DFT results

We ran DFT-HSE06 on tetragonal terbium osmium silicide TbOs2Si2 (I4/mmm) and found that its cell volume V (10 atoms) is 166.6 Å³ and its volume per atom is 16.66 Å³.
We ran rigid-ion Morse (force field) on orthorhombic barium zirconium tin oxide Ba3ZrSn2O9 (Cmmm) and found that its cell volume V is 428.7 Å³ and its number of atoms in the cell is 30.
We ran DFT (LDA) on hexagonal CoBN2 (P-6m2) and found that its cell volume V is 40.85 Å³, its number of formula units Z is 1 and its volume per atom is 10.21 Å³.
When monoclinic intermetallic Ag2In (C2/c) is calculated with DFT-r2SCAN, the cell volume V (Z = 4) is 226.8 Å³ and the volume per atom is 18.90 Å³.